{"formula": "monoclinic LaCu2As2O4Se2", "sg": "C2/m, #12", "xc": "r²SCAN", "electrons per atom (filled shells, As 4s)": 1.4, "band centre from the Fermi level (filled shells, As 4s) [eV]": -8.15, "electrons per atom (filled shells, As 4p)": 1.8, "band centre from the Fermi level (filled shells, As 4p) [eV]": -4.50, "electrons per atom (filled shells, O 2p)": 4.8, "band centre from the Fermi level (filled shells, O 2p) [eV]": -3.70}
{"formula": "cubic CrCo2Zn", "sg": "Fm-3m, #225", "xc": "r²SCAN", "lowest optical phonon at the zone centre (negative if imaginary) [cm⁻¹]": 186.9}
{"formula": "orthorhombic Hf3NbSn2", "sg": "Amm2, #38", "xc": "GGA-PBEsol", "remark": "doubtful: it relaxed to a cell whose proportions differ from the given one's by over 8%", "bulk modulus [GPa]": 130}
{"formula": "α-KB3H8", "xc": "r²SCAN", "mean Bader charge (K) [e]": 0.88, "mean Bader charge (B) [e]": 1.37, "mean Bader charge (H) [e]": -0.63}
{"formula": "tetragonal Ag2SnF6", "sg": "P4_2/mnm, #136", "case": "mobile holes (h⁺)", "xc": "HSE06+SOC", "remark": "The holes are so heavy that they may hop rather than move in bands, which the calculation assumes", "Seebeck coefficient at 600 K (doping 1e+18 per cm³) [μV/K]": 838, "Seebeck coefficient at 600 K (doping 1e+19 per cm³) [μV/K]": 639, "Seebeck coefficient at 600 K (doping 1e+20 per cm³) [μV/K]": 441, "Seebeck coefficient at 600 K (doping 1e+21 per cm³) [μV/K]": 241}
{"formula": "LaPdAlN", "sg": "P4/nmm", "xc": "r²SCAN", "reflectance (450 nm) [%]": 26, "reflectance (550 nm) [%]": 29, "reflectance (633 nm) [%]": 32, "reflectance (650 nm) [%]": 33}
{"formula": "K2TaNbO6", "sg": "R3", "measured": "KTa0.5Nb0.5O3 (alloy): refractive index = 2.275 (film, at 488 nm)", "xc": "HSE06+BSE", "binding energy of the lowest direct exciton [eV]": 1.617, "energy of the lowest bright exciton [eV]": 4.392, "refractive index at 589 nm with excitons": 2.023}
{"formula": "P6_3/mmc tungsten disulfide (0001) on R-3m boron suboxide (0001)", "xc": "r²SCAN+rVV10", "work of separation [J/m²]": 0.40, "shortest distance across [Å]": 2.43, "interface dipole [eV]": -0.05}
{"formula": "orthorhombic YCo2AsN", "sg": "Cmcm, #63", "xc": "r²SCAN+SOC", "orbital moments (spins along a, Co) [μB]": 0.047, "orbital moments (spins along a, N) [μB]": 0.002}
{"formula": "Ama2 Sr2SnS4(100) on F-43m ZnS(110)", "xc": "r²SCAN+rVV10", "work of separation [J/m²]": 0.51, "shortest distance across [Å]": 2.35, "interface dipole [eV]": -1.43}
{"formula": "triclinic Ge4Se3S", "sg": "P-1, #2", "case": "neutral vacant Ge site (VGe), Wyckoff 2i, x = 0.24, y = 0.87, z = 0.38, germanium-rich growth", "xc": "r²SCAN+rVV10", "change of net moment [μB]": 0.0}
{"formula": "NiPt", "sg": "I4/mmm", "xc": "r²SCAN", "electrons per atom (filled shells, Ni 3d)": 8.7, "band centre from the Fermi level (filled shells, Ni 3d) [eV]": -2.13, "electrons per atom (filled shells, Pt 5d)": 9.0, "band centre from the Fermi level (filled shells, Pt 5d) [eV]": -3.60}
{"formula": "P6/mmm BaAg5(10-10) on P2_1/c zirconia(110)", "xc": "r²SCAN+rVV10", "remark": "this method failed a lab check: work of separation", "work of separation [J/m²]": 0.98}
{"formula": "Aea2 Si2CN4(100) on Pnma SrCaSn(100)", "xc": "r²SCAN+rVV10", "work of separation [J/m²]": 1.45, "shortest distance across [Å]": 2.28, "interface dipole [eV]": 1.80}
{"formula": "triclinic Mg2In4Ga", "sg": "P1, #1", "xc": "r²SCAN", "mean Bader basin volume (Mg) [Å³]": 8.6, "mean Bader basin volume (In) [Å³]": 30.2, "mean Bader basin volume (Ga) [Å³]": 23.6}
{"formula": "Fe5Pb", "sg": "P4/mmm", "xc": "DFT-LDA", "density of states within about 0.2 eV of the Fermi level [states/eV per atom]": 0.904, "spin polarisation near the Fermi level [%]": -46.94, "largest spin moment on one atom [μB]": 2.611}
{"formula": "cubic NiSnGe", "sg": "F-43m, #216", "xc": "r²SCAN", "formation energy [eV per atom]": -0.09}
{"formula": "a-C0.58H0.42 (density 2.043 g/cm³)", "xc": "r²SCAN+rVV10", "remark": "a learned potential made the glass", "Young's modulus [GPa]": 192.360, "mean coordination": 3.504, "mean bond length [Å]": 1.486, "formation energy [eV/atom]": 0.184, "pressure [GPa]": 11.391}
{"formula": "orthorhombic Pt5Ga3", "sg": "Cmmm, #65", "case": "Pt 4f core-level photoemission, reference: platinum, in space group 225", "xc": "r²SCAN", "binding energy from the Fermi level [eV]": 71.95, "binding energy shift [eV]": 0.88, "initial state part of the shift [eV]": 0.30, "screening part of the shift [eV]": 0.58}
{"formula": "monoclinic InGa3Al4As8", "sg": "C2, #5", "xc": "GW (G0W0 from r²SCAN)", "theoretical widest gap near the Fermi level [eV]": 1.730, "theoretical gap between filled and empty levels [eV]": 1.730}
{"formula": "tetradymite-type Sb2Te2Se", "case": "(01-111) surface, terminated by Te over Sb", "xc": "r²SCAN+rVV10", "surface energy [J/m²]": 0.31}
{"formula": "cubic Fe", "sg": "Fm-3m, #225", "case": "UUDD spin arrangement", "measured": "Fe (γ, Fm-3m): ordered moment = 0.7 μB (for Fe, neutron diffraction)", "xc": "PBEsol+SOC", "density of states within about 0.4 eV of the Fermi level [states/eV per atom]": 1.355, "largest spin moment on one atom [μB]": 1.236, "largest orbital moment on one atom, in size [μB]": 0.035, "energy relative to the parallel start [meV per Fe atom]": -25.13}
{"formula": "triclinic CsCa(N3)3·H2O", "sg": "P-1, #2", "case": "mobile holes (h⁺)", "xc": "HSE06+SOC", "remark": "The holes are so heavy that they may hop rather than move in bands, which the calculation assumes", "highest power factor over relaxation time (300 K) [×10¹⁰ W/(m K² s)]": 5.3}
{"formula": "La3ScGe2", "sg": "Immm", "xc": "r²SCAN", "formation energy [eV per atom]": -0.72}